[r²SCAN+rVV10] PdRbHCl6 in P-1: electron m* at 6° relative to the c axis = 0.98 m₀, conduction-band effective mass 18° off the bc-plane normal = 2.4 m₀, me* (14° from [1−10]) = 6.6 m₀
[r2SCAN] Cs3(B12H12)Br in R-3m: effective mass of conduction electrons within the a–b plane = 0.40 m₀, conduction-band effective mass along c = 0.48 m₀
[r2SCAN] PtSr4O6 in R-3c: effective mass of conduction electrons within the a–b plane = 3.4 m₀, conduction-band effective mass along c = 3.1 m₀
[r²SCAN+rVV10] Ba2AlSiP in P21/m: effective electron mass in the b direction = 0.33 m₀, me* (13° from [101]) = 0.39 m₀, [10−1]-direction electron mass = 1.8 m₀
[r²SCAN+rVV10] InY2Rb3S6 in C2/m: effective electron mass in the b direction = 0.51 m₀, electron effective mass along a = 0.52 m₀
[r2SCAN] Ti6Ba2O11N2 in Cm: effective electron mass in the b direction = 1.9 m₀, me* (9° from [101]) = 6.1 m₀, me* (19° from [10−1]) = 16 m₀
[r²SCAN+U+rVV10] Mn3Sb5O9I3 in P-1: me* (13° from [101]) = 0.76 m₀, me* at 13° from the (010) plane normal = 2.5 m₀, me* (15° from [10−1]) = 7.1 m₀
[r2SCAN] KYP2O6 in C2/c: electron effective mass at 6° from the normal to the ab plane = 0.78 m₀, effective electron mass in the b direction = 1.1 m₀, electron effective mass in a direction tilted 6 degrees from the a axis = 1.8 m₀
[r²SCAN+rVV10] C15H11AgCl3N5O3 in P-1: electron m* at 17° relative to the c axis = 2.5 m₀, electron effective mass in a direction tilted 8 degrees from the a axis = 7.4 m₀, me* at 18° from the (010) plane normal = 10 m₀
[r²SCAN+rVV10] C6H10N8O8Zn3 in P21/c: me* (7° from [101]) = 4.3 m₀, effective electron mass in the b direction = 12 m₀, me* (16° from [10−1]) = 22 m₀
[r²SCAN+U] CaV4O20P4 in P-1: electron effective mass along a = 1.2 m₀, conduction-band effective mass at 22° to the b direction = 16 m₀
[r2SCAN] Gd3YV4O16 in C222: electron effective mass along a = 1.0 m₀, effective electron mass in the b direction = 1.4 m₀, conduction-band effective mass along c = 1.4 m₀
[r2SCAN] CuAs2 in P21/c: me* (20° from [101]) = 0.19 m₀, conduction-band effective mass normal to that direction = 0.26 m₀
[r²SCAN+U] VCrO3 in P1: effective electron mass in the b direction = 4.8 m₀, electron effective mass along a = 35 m₀
[r²SCAN+rVV10] C18H16N4O2S in P1: me* (2° from [110]) = 3.6 m₀, me* (12° from [1−10]) = 10 m₀, electron effective mass at 2° from the normal to the ab plane = 35 m₀
[r²SCAN+rVV10] ZrS3 in P21/m: effective electron mass in the b direction = 0.38 m₀, electron effective mass in a direction tilted 4 degrees from the a axis = 1.2 m₀, electron effective mass at 4° from the normal to the ab plane = 6.6 m₀